cubic indium oxide, complex formed by a Ge-for-In substitution and a C-for-O substitution (GeIn–CO)
functional: HSE06
defect magnetic moment μ in the q = +3 state: 0 μB

diamond cubic Si [Fd-3m], Bi on Si's site next to interstitial Cl
functional: HSE06
defect magnetic moment μ in the q = 0 state: 0 μB